Simulation summary

Crystal; Space group; Method; Result
K2CeInCl8; P2/m; r2SCAN+U; "unit cell volume 382.7 Å³; number of formula units Z 1"
LiGaS2; Amm2, no. 38; GGA-PBEsol; unit cell volume (8 atoms) 149.5 Å³
BSe; Fm-3m, no. 225; rev-vdW-DF2; "volume of the unit cell 104.6 Å³; number of formula units Z 4; volume per atom 13.07 Å³"
PdNi7; P-6m2, no. 187; EAM (force field); "volume of the unit cell 92.48 Å³; number of formula units Z 1; volume per atom 11.56 Å³"
KBiMgI6; P312, no. 149; r2SCAN+rVV10; "volume of the unit cell 381.2 Å³; number of atoms in the cell 9"
cubic LiI; -; SevenNet-0 (machine-learned potential); volume of the conventional unit cell (8 atoms) 218.7 Å³
Zn7S5Te2; R3m, no. 160; Stillinger-Weber (force field); "conventional cell volume (hexagonal axes) 944.8 Å³; number of formula units Z 3"
V4GaSi; P4/mmm, no. 123; GGA-PBEsol; conventional cell volume (6 atoms) 79.06 Å³
Dy(CN2)F; Cmcm; r2SCAN+rVV10; "unit-cell volume 230.2 Å³; number of formula units Z 4"
Ta5Ge3; I4/mcm, no. 140; PET-OMat-S (machine-learned potential); "volume of the conventional unit cell 537.8 Å³; number of atoms in the cell 32"
RbHf3TiN5; P3m1; r²SCAN; volume of the conventional unit cell (Z = 1) 129.4 Å³
Ga2In3BAsSb5; Pmm2, no. 25; GGA-PBEsol; "cell volume V (12 atoms) 340.7 Å³; volume per atom 28.39 Å³"